Simulation summary

At the r2SCAN+U shifted to the HSE06 gap level, AgCoRhF6 in P312 shows a refractive index at 589 nm (across c) of 1.75 and a refractive index at 589 nm (along c) of 1.72.